PaUO5 (#51) was studied in r2SCAN+rVV10, where its average discharge voltage to a 0.05 V cutoff vs. Li metal equals 0.43 V, its Li storage capacity down to 0.05 V equals 488 mAh/g and its volume change on Li uptake down to 0.05 V equals 45 %.